Calculated properties

PET-OMat-S (machine-learned potential) run on monoclinic Rb₂GeSeTe (space group P2₁/m) finished: unit-cell volume (10 atoms) = 421.4 Å³